Simulation summary

| Formula | Symmetry | Theory | E$_{hull}$ [meV atom⁻¹] | E$_{coh}$ per atom [eV/atom] | Density [g/cc] | Spin-orbit-corrected formation energy per atom [eV/atom] |
|---|---|---|---|---|---|---|
| HgGaAlSe2S2 | C2 | r²SCAN+rVV10 | 31 | 3.49 | 5.16 | -0.767 |